DFT results

[PET-OMat-S (machine-learned potential)] Al3CoTi (space group P3m1): unit cell volume (5 atoms) = 79.40 Å³
[DFT (r2SCAN)] H3La3N4 (space group P2/m): unit cell volume (Z = 2) = 298.8 Å³
[PET-MAD-S 1.6 (machine-learned potential)] CdZnTe2 (space group Pmm2): unit cell volume (12 atoms) = 380.6 Å³, volume per atom = 31.71 Å³
[PBEsol+D3(BJ)] Cd4STe3 (space group P-43m): unit cell volume (8 atoms) = 244.5 Å³, volume per atom = 30.56 Å³
[DFT (LDA)] Al8Pb (space group I4/mmm): unit cell volume = 313.6 Å³, number of formula units Z = 2, volume per atom = 17.42 Å³
[r2SCAN+rVV10] BeLiRbTe2 (space group Cmme): unit cell volume (Z = 4) = 557.0 Å³
[DFT (r2SCAN)] wurtz-stannite Ag2CdGeS4: unit cell volume = 368.0 Å³, number of atoms in the cell = 16, volume per atom = 23.00 Å³
[DFT (PBEsol)] In3N4Sc (space group Pm-3m): unit cell volume (8 atoms) = 97.98 Å³, volume per atom = 12.25 Å³
[MACE-MPA-0 (machine-learned potential)] Ba2O6TiZr (space group Fm-3m): unit cell volume = 568.7 Å³, number of formula units Z = 4
[DFT (PBEsol)] Mg3Se5Zn2 (space group Immm): unit cell volume = 390.0 Å³, number of formula units Z = 2, volume per atom = 19.50 Å³
[r2SCAN+rVV10] MoNi (space group P4/nmm): unit cell volume (4 atoms) = 52.08 Å³
[DFT (r2SCAN)] CdNa2S2 (space group P-3m1): unit cell volume = 106.2 Å³, number of atoms in the cell = 5